Simulation summary

compound & space group & method & result \\
\hline
In8GaBi2 intermetallic & No. 71 & r²SCAN & cohesive energy (E_coh) 2.39 eV/atom; electronic density of states at the Fermi level N(E_F) 0.42 per eV per atom; unenhanced Sommerfeld coefficient γ 11.0 mJ/(mol K²); calculated density 7.68 g/cc; DFT+SOC formation energy 0.035 eV/atom \\
In12Sn3Bi intermetallic & No. 123 & r²SCAN & cohesive energy (E_coh) 2.50 eV/atom; electronic density of states at the Fermi level N(E_F) 0.45 per eV per atom; unenhanced Sommerfeld coefficient γ 17.0 mJ/(mol K²); calculated density 7.42 g/cc; DFT+SOC formation energy 0.057 eV/atom \\
CaV2Al4 intermetallic & No. 139 & r²SCAN & cohesive energy (E_coh) 4.01 eV/atom; electronic density of states at the Fermi level N(E_F) 0.24 per eV per atom; unenhanced Sommerfeld coefficient γ 3.92 mJ/(mol K²); calculated density 3.38 g/cc \\
K3TlNp2Te6 & C2/m & r2SCAN+rVV10 & cohesive energy (E_coh) 3.64 eV/atom; electronic density of states at the Fermi level N(E_F) 0.27 per eV per atom; unenhanced Sommerfeld coefficient γ 7.7 mJ/(mol K²); calculated density 5.87 g/cc; DFT+SOC formation energy -1.119 eV/atom \\
TiNbMn4 intermetallic & No. 160 & r²SCAN & cohesive energy (E_coh) 4.05 eV/atom; electronic density of states at the Fermi level N(E_F) 0.85 per eV per atom; unenhanced Sommerfeld coefficient γ 11.94 mJ/(mol K²); calculated density 7.09 g/cc \\
NpPo & No. 166 & r2SCAN+rVV10 & cohesive energy (E_coh) 4.53 eV/atom; electronic density of states at the Fermi level N(E_F) 0.92 per eV per atom; unenhanced Sommerfeld coefficient γ 4.34 mJ/(mol K²); calculated density 11.07 g/cc; DFT+SOC formation energy -0.636 eV/atom \\
CaIn8 intermetallic & No. 139 & r²SCAN & cohesive energy (E_coh) 2.52 eV/atom; electronic density of states at the Fermi level N(E_F) 0.42 per eV per atom; unenhanced Sommerfeld coefficient γ 9.00 mJ/(mol K²); calculated density 6.71 g/cc \\
In4GaSn intermetallic & No. 12 & r²SCAN & cohesive energy (E_coh) 2.56 eV/atom; electronic density of states at the Fermi level N(E_F) 0.42 per eV per atom; unenhanced Sommerfeld coefficient γ 6.00 mJ/(mol K²); calculated density 6.77 g/cc; DFT+SOC formation energy 0.058 eV/atom \\
yttrium cobalt silicide (Y3Co4Si4) & No. 217 & r²SCAN & cohesive energy (E_coh) 5.22 eV/atom; electronic density of states at the Fermi level N(E_F) 0.39 per eV per atom; unenhanced Sommerfeld coefficient γ 10.0 mJ/(mol K²); calculated density 5.74 g/cc \\
VZn intermetallic & No. 11 & r²SCAN & cohesive energy (E_coh) 3.09 eV/atom; electronic density of states at the Fermi level N(E_F) 0.54 per eV per atom; unenhanced Sommerfeld coefficient γ 2.56 mJ/(mol K²); calculated density 6.99 g/cc \\
In8Bi & I4/mmm & r²SCAN & cohesive energy (E_coh) 2.35 eV/atom; electronic density of states at the Fermi level N(E_F) 0.47 per eV per atom; unenhanced Sommerfeld coefficient γ 10.08 mJ/(mol K²); calculated density 7.60 g/cc; DFT+SOC formation energy 0.037 eV/atom \\
V4Ga3Al2 intermetallic & No. 12 & r²SCAN & cohesive energy (E_coh) 4.07 eV/atom; electronic density of states at the Fermi level N(E_F) 0.29 per eV per atom; unenhanced Sommerfeld coefficient γ 6.21 mJ/(mol K²); calculated density 5.95 g/cc \\